r2SCAN run on Mn3Fe3Ge2P [P-62m] finished: unit cell volume (Z = 1) = 111.6 Å³
r2SCAN run on V4GaS8 [F-43m] finished: unit cell volume = 913.4 Å³, number of atoms in the cell = 52
SCAN run on antifluorite magnesium germanide [Fm-3m, No. 225] finished: unit cell volume = 256.6 Å³, number of atoms in the cell = 12
GFN1-xTB (tight binding) run on Ge3SiC2 [Imm2, No. 44] finished: unit cell volume = 195.7 Å³, number of atoms in the cell = 12